DFT results

At the r2SCAN meta-GGA level, Ti6Ni16Si7 (Fm-3m) shows a reflectivity for light of wavelength 450 nm of 51 %, a reflectivity for light of wavelength 550 nm of 55 %, a reflectivity for light of wavelength 633 nm of 57 % and a reflectivity for light of wavelength 650 nm of 56 %. At the r2SCAN+rVV10 level, tetragonal Bi2La4Ni (I4/mmm) shows a reflectivity for light of wavelength 450 nm of 42 %, a reflectivity for light of wavelength 550 nm of 43 %, a reflectivity for light of wavelength 633 nm of 40 % and a reflectivity for light of wavelength 650 nm of 40 %. At the r2SCAN meta-GGA level, TcPt3 (I4/mmm) shows a reflectivity for light of wavelength 450 nm of 69 %, a reflectivity for light of wavelength 550 nm of 73 %, a reflectivity for light of wavelength 633 nm of 76 % and a reflectivity for light of wavelength 650 nm of 77 %. At the r2SCAN meta-GGA level, tetragonal Cu4Si2Sr (I4/mcm) shows a reflectivity for light of wavelength 450 nm of 43 %, a reflectivity for light of wavelength 550 nm of 39 %, a reflectivity for light of wavelength 633 nm of 41 % and a reflectivity for light of wavelength 650 nm of 41 %. At the r2SCAN meta-GGA level, cubic CuMgPd2 (Fm-3m) shows a reflectivity for light of wavelength 450 nm of 53 %, a reflectivity for light of wavelength 550 nm of 59 %, a reflectivity for light of wavelength 633 nm of 65 % and a reflectivity for light of wavelength 650 nm of 66 %. According to r2SCAN meta-GGA, hexagonal CaGa4Pd6 (P-6m2) has a reflectivity for light of wavelength 450 nm of 52 %, a reflectivity for light of wavelength 550 nm of 52 %, a reflectivity for light of wavelength 633 nm of 59 % and a reflectivity for light of wavelength 650 nm of 61 %. At the r2SCAN meta-GGA level, ScHfNi2 (Amm2) shows a reflectivity for light of wavelength 450 nm of 50 %, a reflectivity for light of wavelength 550 nm of 53 %, a reflectivity for light of wavelength 633 nm of 56 % and a reflectivity for light of wavelength 650 nm of 56 %. At the r2SCAN meta-GGA level, orthorhombic Ga2Pd5Y (Immm) shows a reflectivity for light of wavelength 450 nm of 60 %, a reflectivity for light of wavelength 550 nm of 60 %, a reflectivity for light of wavelength 633 nm of 61 % and a reflectivity for light of wavelength 650 nm of 61 %.